First-principles data

InSbO3 (R3m)
functional: PBEsol
lowest zone-center optical phonon frequency (negative if imaginary): 128.7 cm⁻¹
average electronic part of the relative permittivity: 4.526
long-wavelength index of refraction (isotropic average): 2.127
ne − no: -0.075

ScHfNb (P4/nmm)
functional: r²SCAN
EFG Vzz (Hf): 0.95 ×10²¹ V/m²
asymmetry parameter of the electric field gradient at Hf: 0.00
absolute value of the nuclear quadrupole coupling constant of hafnium: 77.4 MHz
highest zero-field quadrupole resonance frequency of the Hf nuclei: 16.6 MHz
EFG Vzz (Nb): 4.80 ×10²¹ V/m²

Sr2SiS4 (P2_1)
functional: r²SCAN
magnetization M: 0.0 μB/atom

Li4CoSnO6 (C2)
functional: r2SCAN+U
maximum sphere-projected spin moment: 1.06 Bohr magnetons

GdBiFe2O6 (Pmn2_1), (210) surface
functional: r²SCAN
surface energy per unit area: 0.9 J m⁻²

Co3As (Cmcm)
functional: r²SCAN
spectral width of the indefinite-permittivity range: 0.00 eV
absorptive part ε2 of the interband dielectric function averaged from 800 to 2500 nm: 45

Hf2Sn (Pnma)
functional: r²SCAN
volume: 22 A^3/atom

Sr3N2 (R-3c)
functional: HSE06
theoretical smallest valence-to-conduction band separation at the same k-point: 1.15 eV
theoretical band-gap energy (incl. SOC): 1.01 eV